monoclinic PtNi3Ti3Sb4 [Cm, monoclinic] / r2SCAN / mean first-shell distance ⟨R⟩ for the Sb site: 2.757 Å